Calculated properties

| formula | symmetry | functional | plasma energy ħω_p [eV] | RMS Fermi velocity [×10⁵ m/s] | electrical resistivity times electron MFP [×10⁻¹⁶ Ω m²] | min. plasma freq. [eV] | maximum plasma frequency [eV] | resistivity scaling figure of merit ρλ for the best axis [×10⁻¹⁶ Ω m²] |
|---|---|---|---|---|---|---|---|---|
| Sn3NiLa3 | C2/m | r2SCAN | 1.59 | 2.06 | 46.6 | 1.48 | 1.69 | 45.8 |
| Pd3MgSr2As4 | P-4m2 | r2SCAN | 3.55 | 5.89 | 23.7 | 2.16 | 4.07 | 18.2 |
| Hf2RhGe2 | P4/mbm | r2SCAN | 2.18 | 2.85 | 32.8 | 1.40 | 3.22 | 15.3 |
| Pt4Fe3V | Pmma | r2SCAN | 3.80 | 3.65 | 14.6 | 3.47 | 4.12 | 13.3 |
| Eu2MgReO6 | P21/c | r2SCAN | 0.63 | 0.54 | 74.2 | 0.54 | 0.68 | 65.8 |
| Sn8CuSr4 | Pmm2 | r2SCAN | 4.68 | 7.21 | 17.7 | 1.92 | 5.79 | 12.3 |
| La2NbIr4Si3 | P-4m2 | r2SCAN | 2.40 | 2.41 | 25.1 | 1.35 | 2.78 | 19.8 |
| Ta2FePt6 | C2/m | r2SCAN | 2.88 | 3.47 | 22.4 | 2.16 | 3.56 | 15.5 |
| Ti4InAl | C2/m | r2SCAN | 2.17 | 2.75 | 31.2 | 1.87 | 2.62 | 23.7 |
| Ag3SeS | P-1 | r2SCAN | 4.42 | 8.82 | 22.2 | 0.62 | 5.45 | 14.7 |
| Ca2Mg3Cu4 | C2/m | r2SCAN | 5.05 | 7.19 | 14.7 | 4.28 | 5.95 | 11.2 |
| Ga5Ca3 | Cmcm | r2SCAN | 2.90 | 5.42 | 33.0 | 2.02 | 3.87 | 18.8 |
| La2Sc2Sb2P | I4/mmm | r²SCAN+rVV10 | 2.77 | 3.14 | 21.7 | 2.31 | 2.97 | 19.2 |
| CaPd3Al5 | Cmcm | r2SCAN | 4.37 | 6.38 | 17.6 | 2.91 | 5.46 | 12.3 |
| PuYBr5 | P21/m | r²SCAN+rVV10 | 0.36 | 1.23 | 524 | 0.10 | 0.59 | 197 |
| PdZn2Na3O6 | C2/m | r2SCAN | 1.39 | 1.11 | 29.8 | 0.99 | 1.59 | 23.5 |